Calculations on trigonal SnGaSe2 (P3m1) with rev-vdW-DF2 yield a net magnetic moment of 0.00 μB/formula unit.
With GGA-PBEsol, we obtain for hexagonal Ti2MgC (P63/mmc) a net magnetic moment of 0.00 μB/formula unit.
Calculations on K4BiNp3S8 (R-3m) with r2SCAN+rVV10 yield a net magnetic moment of 12.0 μB/formula unit.
Calculations on triclinic Co(C4H6N8)(N3)2 (P-1) with r2SCAN+rVV10 yield a net moment of 0.00 μB/formula unit.
With r²SCAN, we obtain for trigonal La3CaLiGe3 (P-31m) a M_tot of 0.00 μB per formula unit.
Calculations on Ca2V2O7 (P-1) with r2SCAN+U yield a magnetic moment per formula unit of 0.00 μB.
Calculations on tetragonal SnIn2Se (I-42d) with HSE yield a magnetic moment of 0.00 μB per formula unit.
Calculations on Ti7O10 (Cm) with r2SCAN+U yield a total magnetic moment of 0.59 μB per formula unit.